Within r²SCAN+rVV10, a (001) slab of Pd(AsF6)2 [P-1, No. 2] (top layer F, then F, F and As, from the bulk band edges) is found to have a CBM depth below vacuum of 7.51 eV.
Within r²SCAN+U, In2UBr6 [P21/c] is found to have an n-type DOS effective mass of 19 m_e, a conduction band effective density of states N_c at 300 K of 2e+21 per cm³, a spacing of the two lowest conduction bands in the spin channel of the CBM of 0.00 eV, an opposite-spin CB edge relative to the overall CB minimum of 0.95 eV, a hole effective mass of 4.0 m_e and a hole density-of-states effective mass of 6.5 m_e.